At the full matrix elements in PBEsol, on HSE06's bands level, K$_{3}$TlF$_{4}$ in R3m, #160 (carriers: electrons) shows a μ$_{e}$ from full e–ph matrix elements of 2 cm²/(V s).